DFT results

tetragonal CuSrTeF [#129]; DFT (r2SCAN); calculated minimum direct energy gap 1.84 eV
CrMoF6 [Fm-3m]; DFT (PBE); calculated minimum direct energy gap 1.18 eV
monoclinic AlY₂O₃Cl₃ [#12]; hybrid DFT (HSE06); calculated minimum direct energy gap 5.32 eV
trigonal manganese(III) chloride [#144]; hybrid DFT (HSE06); calculated minimum direct energy gap 1.70 eV
trigonal Th₃La₂O₉ [#164]; DFT (PBE); calculated minimum direct energy gap 4.15 eV
orthorhombic NiKBr₃ [#62]; r²SCAN+rVV10; calculated minimum direct energy gap 1.66 eV
orthorhombic scandium oxychloride [#59]; r²SCAN+D4; calculated minimum direct energy gap 4.79 eV
rhombohedral CoCuF₆ [#148]; hybrid DFT (HSE06); calculated minimum direct energy gap 2.71 eV